First-principles data

## HAlS2 (Pmn21)
G0W0+BSE results
remark: doubtful
reflectivity at 589 nm: 15.91 %
index of refraction at 589 nm: 2.327

## Sc2TiC2 (C2/m, #12), cell parameters taken from Sc2MnC2
GGA-PBEsol results
reflectivity at 589 nm: 41.45 %
index of refraction at 589 nm: 2.725
absorption index k at 589 nm: 2.178
index of refraction at 193 nm: 1.776
absorption index k at 193 nm: 1.828

## Y2AlCo3 (R-3m, #166)
r²SCAN results
reflectivity at 589 nm: 57.27 %
index of refraction at 589 nm: 3.037
absorption index k at 589 nm: 3.483
index of refraction at 193 nm: 1.317
absorption index k at 193 nm: 1.711

## FeSi2 (P4/mmm)
rMS-RPBEl results
reflectivity at 589 nm: 46.54 %
index of refraction at 589 nm: 4.140
absorption index k at 589 nm: 2.135
index of refraction at 193 nm: 2.359
absorption index k at 193 nm: 3.326
experiment: FeSi2 (Cmce): refractive index = 3.991

## Hg2ZnSeTe2 (P3m1, #156)
PBEsol+D3(BJ) results
reflectivity at 589 nm: 36.74 %
index of refraction at 589 nm: 3.535
absorption index k at 589 nm: 1.337
index of refraction at 193 nm: 1.504
absorption index k at 193 nm: 2.196

## V2CrGaO6 (R3, #146)
r²SCAN results
reflectivity at 589 nm: 17.88 %
index of refraction at 589 nm: 2.465
absorption index k at 589 nm: 0.028
index of refraction at 193 nm: 2.584
absorption index k at 193 nm: 1.231

## MoRu5 (Cmmm), at 3 GPa
GGA-PBEsol results
reflectivity at 589 nm: 71.20 %
index of refraction at 589 nm: 3.658
absorption index k at 589 nm: 5.394
index of refraction at 193 nm: 0.751
absorption index k at 193 nm: 2.606